RbNaCdTe2 (I-4m2, no. 119) | r2SCAN+D4 | calculated direct band gap 1.561 eV
KInTe2 (I4/mcm) | hybrid DFT (HSE06) | calculated Eg^dir 1.99 eV | calculated SOC-corrected band gap 1.58 eV
Ce2HfSe5 (Pnma, no. 62) | DFT (r2SCAN) | conduction-band effective mass along b 0.86 m₀ | c-axis electron effective mass 1.3 m₀ | effective electron mass in the a direction 1.7 m₀
HgZn2Se3 (Cc), La on Hg's site, in the growth that favours it most | r2SCAN+rVV10 with HSE06 band edges | ΔEf(q = +1) with the Fermi energy at the VBM 0.91 eV | ΔEf(q = 0) with the Fermi energy at the VBM 2.33 eV | ΔEf(q = -1) with the Fermi energy at the VBM 4.55 eV
Pd2Cu2InSn (I4mm, no. 107) | HISS | electronic density of states near the Fermi level (within about 0.2 eV) 0.274 states/eV per atom
KFeUSe3 (Cmcm, no. 63) | r2SCAN+rVV10 | cell volume per atom 26.3 Å^3/atom
CdSeTe (Te fraction 0.9) (P63mc, no. 186), statistically disordered mixed crystal | hybrid DFT (HSE06) | calculated SOC-corrected band gap 1.30 eV | calculated band gap bowing parameter 0.63 eV
Mo2Zn9Al3 (P-3m1) | DFT (r2SCAN) | Mo–Al nearest-neighbor distance 2.62 Å | first-neighbor distance r(Zn–Zn) 2.62 Å
CaFeIr (Imma, no. 74) | DFT (r2SCAN) | ρλ product along the least favorable axis 18.0 ×10⁻¹⁶ Ω m²
CsErZnSe3 (Cmcm, no. 63), Mn atom occupying a Zn lattice site, in the growth that favours it most | r2SCAN+rVV10 with HSE06 band edges | ΔEf(q = -1) with the Fermi energy at the VBM 2.67 eV | ΔEf(q = -2) with the Fermi energy at the VBM 6.01 eV
amorphous Si47La36Sr9Ti8 oxide | hybrid DFT (HSE06) (remark: a learned potential made the glass) | calculated band gap (tail states included) 5.218 eV
NbRuPtZn (I-4m2) | DFT (r2SCAN) | average interband ε₂ between 800 and 2500 nm 19
Ba3Pt2Au4 (C2/m, no. 12) | DFT (r2SCAN) | Pt–Au nearest-neighbor distance 2.69 Å | Ba–Pt nearest-neighbor distance 3.37 Å | Ba–Au nearest-neighbor distance 3.40 Å
WMo4Si3 (I4/mcm) | DFT (r2SCAN) | principal EFG component Vzz at the W site -6.22 ×10²¹ V/m² | W-site field-gradient asymmetry parameter 0.00 | principal EFG component Vzz at the Mo site 5.62 ×10²¹ V/m² | Mo-site field-gradient asymmetry parameter 0.58 | unsigned quadrupole coupling constant (QCC) of Mo 2.99 MHz | frequency of the uppermost Mo NQR line 0.848 MHz
β-CdIn2Se4 (I-4, no. 82) | r2SCAN+rVV10 and r2SCAN | average LO phonon energy 24 meV
ZnInPO (Pmc21, no. 26), -2.25% uniaxial strain along [100] | DFT (LDA) | electronic density of states near the Fermi level (within about 0.2 eV) 0.103 states/eV per atom
Cu3AsO4 (P-43m), electrons | r2SCAN+SOC (remark: The undoped crystal's own electrons and holes change the coefficient by 10 μV/K or more up to 10²¹ per cm³ at 300 K, up to 10²¹ at 600 K and up to 10²¹ at 900 K, and the second set's often at heavier doping and lower temperature too. Those values, of which some even have their sign reversed, hang on the overlap, and on giving electrons and holes the same relaxation time. r2SCAN can close a real gap. HSE06 gives these bands a gap of 0.36 eV) | S (600 K, doping 1e+18 cm⁻³) -8 μV/K | S (600 K, doping 1e+19 cm⁻³) -8 μV/K | S (600 K, doping 1e+20 cm⁻³) -9 μV/K | S (600 K, doping 1e+21 cm⁻³) -21 μV/K
Mg2ZnTe3 (Cc, no. 9), temperature: 300 | Boltzmann equation in the hybrid HSE06 | average κL at 300 K (HSE06, BTE) 10.67 W/(m·K) | phonon thermal conductivity κph in the direction where it is lowest, from the Boltzmann equation with HSE06 at 300 K 10.16 W/(m·K) | κph anisotropy ratio (max/min, 300 K, HSE06-BTE) 1.12 | HSE06-BTE average phonon linewidth normalized by frequency at 300 K 0.96 %
Hf15TiO32 (Cm, no. 8) | DFT (r2SCAN) | total magnetic moment per atom 0.00 μB per atom
PdH2Br6 (C2/c, no. 15) | hybrid DFT (HSE06) | calculated electronic band gap 1.74 eV
Cu2O(SeO3)-II | DFT (r2SCAN) | average second-order on-site IFC of Cu atoms 207 N/m | average second-order on-site IFC of Se atoms 517 N/m | average second-order on-site IFC of O atoms 225 N/m
K2SeBr6 (P4/mnc, no. 128), S atom occupying a Br lattice site, site 4e at 0 0 0.24 | r2SCAN+rVV10 with HSE06 band edges | ε(0/-) − Ev 1.16 eV | Ec − ε(0/-) 1.32 eV
beta-SrCN2 (R-3m, no. 166) | DFT (r2SCAN) | ε_elec from r2SCAN 3.02
orthorhombic nickel germanide (001) grown on scheelite hafnium germanate (001) | r2SCAN+rVV10 | shortest film–substrate distance 1.95 Å | interfacial dipole shift -0.0693 eV